Calculated properties

Within HSE06+SOC, MgN2Ti in R-3m is found to have a S (undoped, τ ∝ 1/DOS, 900 K) of -15 μV/K.

CaCuLaSSe2 in Cmcm was studied in HSE06+SOC, where its S (undoped, τ ∝ 1/DOS, 900 K) equals -862 μV/K.